Fe2CrCSn (P4/mmm), +2% biaxial strain in the (001) plane, other dimensions held / GGA-PBEsol / average nearest-neighbor distance: 2.107 Å / distance from chromium to the closest atom in its first coordination shell: 1.936 Å / longest Cr–X distance (X = first-shell neighbor): 1.936 Å
film of rhombohedral CrGeTe3(0001) on trigonal La2O3(0001) / r²SCAN+rVV10 with HSE06 band edges / valence band step from the substrate to the film: 1.15 eV / conduction band step from the substrate to the film: -3.46 eV
La2Zn6Ge3 (P-62m) / r²SCAN / magnitude of CQ(Ge): 22.7 MHz / maximum germanium nuclear quadrupole resonance (NQR) frequency: 3.78 MHz
AgHg2InSe4 (I-42m, No. 121) / SevenNet-l3i5 (machine-learned potential) / bulk modulus: 43 GPa